Simulation summary

Task: estimate the r2SCAN result for Ru3Al2Si3 [P-1, triclinic].
Answer: E_hull 0.0 meV per atom, atomisation energy per atom 5.71 eV/atom and crystallographic density Dx 6.58 g/cc

Q: What does r2SCAN+rVV10 give for C12H8FeN2 [P2_1/m, monoclinic]?
A: The E_hull is 291 meV per atom, the atomisation energy per atom is 5.33 eV/atom and the crystallographic density Dx is 1.73 g/cc.

Q: What does r2SCAN give for KLiZrS3 [P2_1/m, monoclinic]?
A: The E_hull is 11 meV per atom, the atomisation energy per atom is 4.56 eV/atom and the crystallographic density Dx is 2.78 g/cc.

Task: estimate the r2SCAN+rVV10 result for Cs2VSeS2 [C2/m, monoclinic].
Answer: E_hull 6 meV per atom, atomisation energy per atom 3.95 eV/atom and crystallographic density Dx 3.75 g/cc